Simulation summary

## C1 F1 Mg1 O3 Rb1 (P-62m)
DFT (r2SCAN) results
mean Bader basin volume (Rb): 23.7 Å³
mean Bader basin volume (Mg): 4.6 Å³
mean Bader basin volume (C): 3.5 Å³
mean Bader basin volume (O): 15.2 Å³
mean Bader basin volume (F): 14.9 Å³

## Co5RuGa6 (Cmmm)
DFT (r2SCAN) results
mean Bader basin volume (Co): 12.0 Å³
mean Bader basin volume (Ru): 16.0 Å³
mean Bader basin volume (Ga): 11.3 Å³

## Mn5 Mo1 Ta6 (Cmmm)
DFT (r2SCAN) results
mean Bader basin volume (Ta): 14.7 Å³
mean Bader basin volume (Mo): 16.9 Å³
mean Bader basin volume (Mn): 13.9 Å³

## cubic KBiO3 (Pn-3)
DFT (r2SCAN) results
mean Bader basin volume (K): 20.0 Å³
mean Bader basin volume (Bi): 12.7 Å³
mean Bader basin volume (O): 15.8 Å³

## WCo2Rh (Cmcm)
DFT (r2SCAN) results
mean Bader basin volume (W): 13.4 Å³
mean Bader basin volume (Co): 10.7 Å³
mean Bader basin volume (Rh): 15.1 Å³

## Ag1 Br4 K2 Rb1 (Cmcm)
r2SCAN+rVV10 results
mean Bader basin volume (Rb): 30.4 Å³
mean Bader basin volume (K): 21.1 Å³
mean Bader basin volume (Ag): 24.3 Å³
mean Bader basin volume (Br): 44.3 Å³

## Ba1 O9 Ti4 (Pmmn)
DFT (r2SCAN) results
mean Bader basin volume (Ba): 24.6 Å³
mean Bader basin volume (Ti): 6.9 Å³
mean Bader basin volume (O): 13.6 Å³

## Ba1 Bi1 La1 O6 Sr1 (Pc)
DFT (r2SCAN) results
mean Bader basin volume (Ba): 23.8 Å³
mean Bader basin volume (Sr): 16.0 Å³
mean Bader basin volume (La): 19.6 Å³
mean Bader basin volume (Bi): 12.6 Å³
mean Bader basin volume (O): 15.3 Å³

## Hf2 Mg1 Nb1 (P4/mmm)
DFT (r2SCAN) results
mean Bader basin volume (Mg): 9.1 Å³
mean Bader basin volume (Hf): 25.3 Å³
mean Bader basin volume (Nb): 24.6 Å³

## Al3 Ir2 Pd1 Zr3 (P-62m)
DFT (r2SCAN) results
mean Bader basin volume (Zr): 13.6 Å³
mean Bader basin volume (Ir): 29.3 Å³
mean Bader basin volume (Pd): 28.8 Å³
mean Bader basin volume (Al): 9.4 Å³

## Ba6 Bi2 P1 Sb1 (P2_1/c)
r2SCAN+rVV10 results
mean Bader basin volume (Ba): 34.9 Å³
mean Bader basin volume (Bi): 71.7 Å³
mean Bader basin volume (Sb): 61.0 Å³
mean Bader basin volume (P): 45.4 Å³

## Ag1 Te2 Tl3 (P2_1/c)
r2SCAN+rVV10 results
mean Bader basin volume (Tl): 29.7 Å³
mean Bader basin volume (Ag): 21.3 Å³
mean Bader basin volume (Te): 36.6 Å³